Calculations on monoclinic BiCuOSe2Sr (P2_1/m) with r²SCAN shifted to the HSE06 gap + SOC yield a theoretical absorption onset energy minus bandgap of 0.12 eV, an absorption threshold for vertical transitions at α = 10 μm⁻¹ of 1.92 eV, a direct contribution to the absorption coefficient at 589 nm of 16 per μm and a limiting efficiency of a 0.5-micrometre-thick solar cell based on the direct absorption spectrum of 28.0 %. Calculations on orthorhombic PRbS2Se (Immm) with r²SCAN+rVV10 shifted to the HSE06 gap yield a theoretical absorption onset energy minus bandgap of 0.20 eV, an absorption threshold for vertical transitions at α = 10 μm⁻¹ of 3.00 eV, a direct contribution to the absorption coefficient at 589 nm of 0.00 per μm and a limiting efficiency of a 0.5-micrometre-thick solar cell based on the direct absorption spectrum of 12.1 %. Calculations on Ca2SiTe4 (Pnma) with r²SCAN+rVV10 shifted to the HSE06 gap yield a theoretical absorption onset energy minus bandgap of 0.48 eV, an absorption threshold for vertical transitions at α = 10 μm⁻¹ of 2.99 eV, a direct contribution to the absorption coefficient at 589 nm of 0.00 per μm and a limiting efficiency of a 0.5-micrometre-thick solar cell based on the direct absorption spectrum of 9.1 %. With r²SCAN shifted to the HSE06 gap, we obtain for orthorhombic Ag2RaS4Si (I222) a theoretical absorption onset energy minus bandgap of 1.37 eV, an absorption threshold for vertical transitions at α = 10 μm⁻¹ of 3.85 eV, a direct contribution to the absorption coefficient at 589 nm of 0.00 per μm and a limiting efficiency of a 0.5-micrometre-thick solar cell based on the direct absorption spectrum of 2.8 %. With r²SCAN shifted to the HSE06 gap + SOC, we obtain for tetragonal GaPo2Rb (I4/mcm) a theoretical absorption onset energy minus bandgap of 1.05 eV, an absorption threshold for vertical transitions at α = 10 μm⁻¹ of 1.71 eV, a direct contribution to the absorption coefficient at 589 nm of 34 per μm and a limiting efficiency of a 0.5-micrometre-thick solar cell based on the direct absorption spectrum of 4.7 %. Calculations on monoclinic Cr2Na2Se6Ti (C2/m) with r²SCAN shifted to the HSE06 gap yield a theoretical absorption onset energy minus bandgap of 0.22 eV, an absorption threshold for vertical transitions at α = 10 μm⁻¹ of 1.50 eV, a direct contribution to the absorption coefficient at 589 nm of 13 per μm and a limiting efficiency of a 0.5-micrometre-thick solar cell based on the direct absorption spectrum of 26.8 %. Calculations on orthorhombic AtLa3O7 (Cmcm) with r²SCAN shifted to the HSE06 gap + SOC yield a theoretical absorption onset energy minus bandgap of 0.15 eV, an absorption threshold for vertical transitions at α = 10 μm⁻¹ of 2.36 eV, a direct contribution to the absorption coefficient at 589 nm of 0.00 per μm and a limiting efficiency of a 0.5-micrometre-thick solar cell based on the direct absorption spectrum of 15.7 %. With r²SCAN shifted to the HSE06 gap, we obtain for trigonal Ca6F2IN3 (P-3m1) a theoretical absorption onset energy minus bandgap of 0.36 eV, an absorption threshold for vertical transitions at α = 10 μm⁻¹ of 3.55 eV, a direct contribution to the absorption coefficient at 589 nm of 0.00 per μm and a limiting efficiency of a 0.5-micrometre-thick solar cell based on the direct absorption spectrum of 4.7 %. With r²SCAN+U+rVV10 shifted to the HSE06 gap, we obtain for tetragonal Br6Cs2FeHg (I4/mmm) a theoretical absorption onset energy minus bandgap of 0.46 eV, an absorption threshold for vertical transitions at α = 10 μm⁻¹ of 2.54 eV, a direct contribution to the absorption coefficient at 589 nm of 0.00 per μm and a limiting efficiency of a 0.5-micrometre-thick solar cell based on the direct absorption spectrum of 12.3 %. Calculations on hexagonal AuGaO2 (P6_3/mmc) with r²SCAN shifted to the HSE06 gap yield a theoretical absorption onset energy minus bandgap of 1.74 eV, an absorption threshold for vertical transitions at α = 10 μm⁻¹ of 3.08 eV, a direct contribution to the absorption coefficient at 589 nm of 0.00 per μm and a limiting efficiency of a 0.5-micrometre-thick solar cell based on the direct absorption spectrum of 2.0 %. With r²SCAN+rVV10 shifted to the HSE06 gap, we obtain for Cd3AsIBr2 (Pm) a theoretical absorption onset energy minus bandgap of 0.13 eV, an absorption threshold for vertical transitions at α = 10 μm⁻¹ of 2.96 eV, a direct contribution to the absorption coefficient at 589 nm of 1.7 per μm and a limiting efficiency of a 0.5-micrometre-thick solar cell based on the direct absorption spectrum of 23.7 %. Calculations on FeIn2Te4 (I-4) with r²SCAN+rVV10 shifted to the HSE06 gap yield a theoretical absorption onset energy minus bandgap of 0.36 eV, an absorption threshold for vertical transitions at α = 10 μm⁻¹ of 2.56 eV, a direct contribution to the absorption coefficient at 589 nm of 5.8 per μm and a limiting efficiency of a 0.5-micrometre-thick solar cell based on the direct absorption spectrum of 18.1 %. With r²SCAN+rVV10 shifted to the HSE06 gap, we obtain for monoclinic Li3RaSb2 (C2/m) a theoretical absorption onset energy minus bandgap of 0.67 eV, an absorption threshold for vertical transitions at α = 10 μm⁻¹ of 1.90 eV, a direct contribution to the absorption coefficient at 589 nm of 11 per μm and a limiting efficiency of a 0.5-micrometre-thick solar cell based on the direct absorption spectrum of 8.7 %. With r²SCAN+rVV10 shifted to the HSE06 gap, we obtain for monoclinic Br8K2NaPa (P2/m) a theoretical absorption onset energy minus bandgap of 0.27 eV, an absorption threshold for vertical transitions at α = 10 μm⁻¹ of 3.87 eV, a direct contribution to the absorption coefficient at 589 nm of 0.00 per μm and a limiting efficiency of a 0.5-micrometre-thick solar cell based on the direct absorption spectrum of 9.1 %. Calculations on CsAuSe2 (Cmcm) with r²SCAN+rVV10 shifted to the HSE06 gap yield a theoretical absorption onset energy minus bandgap of 0.56 eV, an absorption threshold for vertical transitions at α = 10 μm⁻¹ of 2.79 eV, a direct contribution to the absorption coefficient at 589 nm of 0.50 per μm and a limiting efficiency of a 0.5-micrometre-thick solar cell based on the direct absorption spectrum of 14.6 %. Calculations on tetragonal Ba3GeO (I4/mcm) with r²SCAN+rVV10 shifted to the HSE06 gap yield a theoretical absorption onset energy minus bandgap of 0.02 eV, an absorption threshold for vertical transitions at α = 10 μm⁻¹ of 0.98 eV, a direct contribution to the absorption coefficient at 589 nm of 41 per μm and a limiting efficiency of a 0.5-micrometre-thick solar cell based on the direct absorption spectrum of 5.7 %. With r²SCAN+U shifted to the HSE06 gap, we obtain for tetragonal InMoO6Sr2 (I4/mmm) a theoretical absorption onset energy minus bandgap of 1.65 eV, an absorption threshold for vertical transitions at α = 10 μm⁻¹ of 3.36 eV, a direct contribution to the absorption coefficient at 589 nm of 0.62 per μm and a limiting efficiency of a 0.5-micrometre-thick solar cell based on the direct absorption spectrum of 4.8 %. Calculations on orthorhombic AsCaOSc (Pmma) with r²SCAN shifted to the HSE06 gap yield a theoretical absorption onset energy minus bandgap of 0.13 eV, a direct contribution to the absorption coefficient at 589 nm of 8.0 per μm and a limiting efficiency of a 0.5-micrometre-thick solar cell based on the direct absorption spectrum of 12.1 %. With r²SCAN shifted to the HSE06 gap, we obtain for monoclinic Ce2N6PuSr3 (C2/m) a theoretical absorption onset energy minus bandgap of 0.03 eV, an absorption threshold for vertical transitions at α = 10 μm⁻¹ of 1.87 eV, a direct contribution to the absorption coefficient at 589 nm of 14 per μm and a limiting efficiency of a 0.5-micrometre-thick solar cell based on the direct absorption spectrum of 31.0 %. With r²SCAN+rVV10 shifted to the HSE06 gap, we obtain for C24H30Fe4O14 (P-1) a theoretical absorption onset energy minus bandgap of 0.00 eV, an absorption threshold for vertical transitions at α = 10 μm⁻¹ of 1.62 eV and a limiting efficiency of a 0.5-micrometre-thick solar cell based on the direct absorption spectrum of 21.6 %. With r²SCAN+U shifted to the HSE06 gap, we obtain for Li4ZnMnO6 (C2) a theoretical absorption onset energy minus bandgap of 0.24 eV, an absorption threshold for vertical transitions at α = 10 μm⁻¹ of 1.39 eV, a direct contribution to the absorption coefficient at 589 nm of 65 per μm and a limiting efficiency of a 0.5-micrometre-thick solar cell based on the direct absorption spectrum of 25.8 %. Calculations on triclinic Cl8H2KPt (P-1) with r²SCAN+rVV10 shifted to the HSE06 gap yield a theoretical absorption onset energy minus bandgap of 0.01 eV, an absorption threshold for vertical transitions at α = 10 μm⁻¹ of 1.67 eV, a direct contribution to the absorption coefficient at 589 nm of 15 per μm and a limiting efficiency of a 0.5-micrometre-thick solar cell based on the direct absorption spectrum of 29.8 %. Calculations on triclinic C20H11ClN2O3 (P-1) with r²SCAN+rVV10 shifted to the HSE06 gap yield a theoretical absorption onset energy minus bandgap of 0.08 eV, an absorption threshold for vertical transitions at α = 10 μm⁻¹ of 3.43 eV, a direct contribution to the absorption coefficient at 589 nm of 0.45 per μm and a limiting efficiency of a 0.5-micrometre-thick solar cell based on the direct absorption spectrum of 21.2 %. Calculations on orthorhombic BaCe2N4Zn (Cmcm) with r²SCAN shifted to the HSE06 gap yield a theoretical absorption onset energy minus bandgap of 0.23 eV, an absorption threshold for vertical transitions at α = 10 μm⁻¹ of 2.71 eV, a direct contribution to the absorption coefficient at 589 nm of 0.00 per μm and a limiting efficiency of a 0.5-micrometre-thick solar cell based on the direct absorption spectrum of 12.9 %.